Simulation summary

Sr4SeS3 in C2/m, interstitial S, in the growth that favours it most by r2SCAN+rVV10 with HSE06 band edges => formation energy (EF = Eg/2) 1.68 eV
Bi12SiO20 in I23, As(Si), Δμ at the growth limit of lowest defect ΔHf by r2SCAN with HSE06 band edges => formation energy (EF = Eg/2) -0.76 eV
MgP2 in P43212, V(Mg), Δμ at the growth limit of lowest defect ΔHf by r2SCAN with HSE06 band edges (remark: further charges may be stable) => formation energy (EF = Eg/2) 2.42 eV
Cu2HgGeTe2Se2 in C2, Sb(Ge), Δμ at the growth limit of lowest defect ΔHf by r2SCAN+rVV10 with HSE06 band edges => formation energy (EF = Eg/2) 0.85 eV
CuZn2AlS4 in I-42m, N(S), Δμ at the growth limit of lowest defect ΔHf by r2SCAN with HSE06 band edges (remark: further charges may be stable) => formation energy (EF = Eg/2) 1.90 eV
Sr2TaN3 in C2/c, Sr(i), Δμ at the growth limit of lowest defect ΔHf by r2SCAN with HSE06 band edges (remark: further charges may be stable) => formation energy (EF = Eg/2) 1.93 eV
ordered MgSe0.5S0.5 in R-3m, Cl(S), Δμ at the growth limit of lowest defect ΔHf by r2SCAN with HSE06 band edges => formation energy (EF = Eg/2) -0.39 eV
pyrite-type CdS2 in Pa-3, interstitial H, in the growth that favours it most by r2SCAN with HSE06 band edges => formation energy (EF = Eg/2) 0.97 eV
HgZn2S3 in Fdd2, F(S), 16b (0.02 0.42 0.62), allowed μi giving the lowest defect E_form by r2SCAN with HSE06 band edges => formation energy (EF = Eg/2) 0.61 eV
Ba2Cu2Cd2S5 in C2/m, La(Ba), Δμ at the growth limit of lowest defect ΔHf by r2SCAN with HSE06 band edges => formation energy (EF = Eg/2) 1.19 eV
GeS in P21/m, F(S), Δμ at the growth limit of lowest defect ΔHf by r2SCAN+rVV10 with HSE06 band edges (remark: The perfect crystal gains by a distortion that a defect or a carrier set off in another calculation, so it is probably unstable at 0 K, and these numbers are for the undistorted form) => formation energy (EF = Eg/2) 1.07 eV
4H-SiC in P63mc, Li on Si's site, site 2a at 0 0 0, in the growth that favours it most by r2SCAN with HSE06 band edges (remark: further charges may be stable) => formation energy (EF = Eg/2) 4.78 eV